DFT results

Calculations on NdSF (space group P4/nmm, tetragonal) (600 K) with r2SCAN yield a median free path (heat carriers) of 12 nm, a median speed (heat carriers) of 2.8 km/s and a median lifetime (heat carriers) of 4.0 ps. With r2SCAN+rVV10 with HSE06 band edges, we obtain for a Hg vacancy defect in HgCd2S3 (space group Cc, monoclinic) (remark: further charges may be stable) a transition level above valence band (+2/0) of 0.53 eV, a transition level below conduction band (+2/0) of 0.99 eV, a transition level above valence band (0/-1) of 0.64 eV, a transition level below conduction band (0/-1) of 0.88 eV, a transition level above valence band (-1/-2) of 0.69 eV and a transition level below conduction band (-1/-2) of 0.83 eV. With r2SCAN, we obtain for Ba4Nb2TeO12 (space group R3m, rhombohedral) a volume of 14 Å³ per atom. Calculations on BaHo2PdO5 (space group P4/mbm, tetragonal) with r2SCAN (remark: 4f levels left out) yield a gap slope with pressure of 19.9 meV/GPa, a calculated gap slope with log volume of -3.02 eV, a calculated least direct gap slope with log volume of -3.18 eV and a hydrostatic bulk modulus of 152 GPa. With r2SCAN, we obtain for Ca2Au15Sb2 (space group R-3m) a volume of 20 Å³ per atom. Calculations on BaMgB2O5 (space group C2, monoclinic) with r2SCAN yield an elastic constant (C44) of 13.7 GPa, an elastic constant (C55) of 31.9 GPa, an elastic constant (C66) of 32.5 GPa, an elastic constant (C15) of -22.3 GPa, an elastic constant (C25) of 3.1 GPa and an elastic constant (C35) of 1.9 GPa. With HSE06, we obtain for O vacancy in BaZn3Sn4O12 (space group Im-3) (remark: further charges may be stable) a transition level above valence band (+2/0) of 2.68 eV and a transition level below conduction band (+2/0) of 0.27 eV. Calculations on Au3In on InAlP2(001) with r2SCAN with HSE06 band edges (remark: this method failed its lab check) yield an electron barrier of 1.31 eV and a hole barrier of 0.92 eV. With HSE06 + spin-orbit coupling, we obtain for electrons as charge carriers in ilmenite-type TiSnO3 (space group R-3, rhombohedral) a Seebeck coefficient at 600 K (doping 1e+18 per cm³) of -787 μV/K, a Seebeck coefficient at 600 K (doping 1e+19 per cm³) of -589 μV/K, a Seebeck coefficient at 600 K (doping 1e+20 per cm³) of -390 μV/K and a Seebeck coefficient at 600 K (doping 1e+21 per cm³) of -190 μV/K. With r2SCAN+rVV10, we obtain for magnesium telluromolybdate (MgMoTeO6) (space group P21212, orthorhombic) a quadrupole coupling size (Mo) of 5.05 MHz, a highest NQR line (Mo) of 1.43 MHz, a field gradient Vzz (Te) of -52.3 ×10²¹ V/m² and a field gradient's asymmetry (Te) of 0.66. Calculations on BaInZn2Ge (space group Imm2, orthorhombic) with PBEsol yield a lowest optical phonon at the zone centre (negative if imaginary) of 63.67 cm⁻¹, an electron-phonon coupling constant λ of 0.368 and an electrons' mean free path at 300 K of 9.721 nm. Calculations on Rb2NaScSb2 (space group Ibam, orthorhombic) with r2SCAN+rVV10 yield a volume of 36 Å³ per atom.